Computed values

Q: What does r²SCAN give for SnHfCu₂ [#194]?
A: The plasma frequency is 2.98 eV, the rms Fermi velocity is 5.41 ×10⁵ m/s, the resistivity times mean free path is 31.5 ×10⁻¹⁶ Ω m², the lowest plasma frequency is 2.91 eV, the highest plasma frequency is 3.02 eV and the resistivity times mean free path along best axis is 31.0 ×10⁻¹⁶ Ω m².